| crystal | space group | method | result |
|---|---|---|---|
| NaAsS2 | #6 | WC | unit cell volume 87.67 Å³; number of formula units Z 1 |
| GaRhCoSc | #216 | r2SCAN | unit cell volume 226.1 Å³; number of formula units Z 4 |
| NbSe2 | #190 | r²SCAN+rVV10 | unit cell volume (78 atoms) 1822 Å³ |
| V2CrB6 | P6/mmm | SevenNet-0 (machine-learned potential) | unit cell volume 69.45 Å³; number of atoms in the cell 9 |
| Al2AsP | P-4m2 | PBE | unit cell volume 88.50 Å³; number of formula units Z 1 |
| Ba3ZrSnPbO9 | P3m1 | HSE06 | unit cell volume 220.8 Å³; number of formula units Z 1 |
| W2ZrN4 | #58 | r2SCAN | unit cell volume 159.9 Å³; number of atoms in the cell 14; volume per atom 11.42 Å³ |
| CuGdO2 | #62 | r2SCAN | unit cell volume 231.0 Å³; number of formula units Z 4 |
| GaZnNb4C2 | #187 | LDA | unit cell volume 112.9 Å³; number of formula units Z 1 |
| Ga12IrCa2 | #123 | r2SCAN | unit cell volume (15 atoms) 288.0 Å³; volume per atom 19.20 Å³ |
| GeSbAsSe4 | #160 | r²SCAN+rVV10 | unit cell volume (hexagonal axes) 506.1 Å³; number of atoms in the cell 21 |
| VZnLiO4 | #74 | r2SCAN | unit cell volume (28 atoms) 281.1 Å³ |